Calculated properties

La2RhCu3 [Pmm2] by DFT (r2SCAN) → rigidity modulus 14.2 GPa, elastic modulus (E) 40.1 GPa, Poisson's ratio 0.42, mass density 7.57 g/cm³, incompressibility K 77.8 GPa, universal elastic anisotropy index 2.2
Sc6C2O [C2/m] by DFT (r2SCAN) → rigidity modulus 57.6 GPa, elastic modulus (E) 144 GPa, Poisson's ratio 0.25, mass density 3.41 g/cm³, incompressibility K 93.6 GPa, universal elastic anisotropy index 1.4